amorphous Si₀.₃Zr₀.₇O₂–GaN interface | r2SCAN with hybrid band edges (remark: a learned potential made the glass; this method failed a lab check: barrier for electrons) | electron barrier 1.963 eV
1L MoTe₂/Hf(101̄0) | r2SCAN+rVV10 with HSE06 band edges (remark: this method failed a lab check: a barrier's change between two contacts, against spectra) | electron barrier 0.747 eV | hole barrier 0.629 eV
Fm-3m Cu(111) on Pbcm CaNb2O4(011) | r2SCAN+rVV10 with HSE06 band edges (remark: this method failed a lab check: a barrier's change between two metals on one substrate) | electron barrier 1.75 eV | hole barrier 0.34 eV
HfRh on 6H-SiC(0001) | r2SCAN with HSE06 band edges (remark: this method failed its lab check) | electron barrier 1.12 eV | hole barrier 1.79 eV
P63/mmc Hf(0001) on P63/mmc Sc2O2S(0001) | r2SCAN+rVV10 with HSE06 band edges (remark: this method failed a lab check: a barrier's change between two metals on one substrate) | electron barrier 0.42 eV | hole barrier 2.83 eV
Si(001) covered by PdH | r2SCAN with HSE06 band edges (remark: this method failed its lab check) | electron barrier 0.64 eV | hole barrier 0.48 eV
Ni₂Si(100)/PtS(101) interface | r2SCAN+rVV10 with HSE06 band edges (remark: this method failed a lab check: a barrier's change between two metals on one substrate) | electron barrier 0.67 eV | hole barrier 0.90 eV
Fm-3m LaSb(100) on C2/c Y2SiO5(10-1) | r2SCAN+rVV10 with HSE06 band edges (remark: this method failed a lab check: a barrier's change between two metals on one substrate) | electron barrier 1.76 eV | hole barrier 4.80 eV
Zn(0001)/polar orthorhombic hafnia-type ZrO₂(100) | r2SCAN+rVV10 with HSE06 band edges | electron barrier 0.99 eV
ZrNi3 on 6H-SiC(0001) | r2SCAN with HSE06 band edges (remark: this method failed its lab check) | electron barrier 1.26 eV | hole barrier 1.65 eV
Pm-3m RuAl(110) on I-42d CdGeAs2(101) | r2SCAN+rVV10 with HSE06 band edges (remark: this method failed a lab check: a barrier's change between two metals on one substrate) | electron barrier -0.0331 eV | hole barrier 0.487 eV
YMg(100)/B₆O(101̄1) interface, fit 2 | r2SCAN+rVV10 with HSE06 band edges (remark: this method failed a lab check: a barrier's change between two metals on one substrate) | electron barrier 0.897 eV | hole barrier 1.91 eV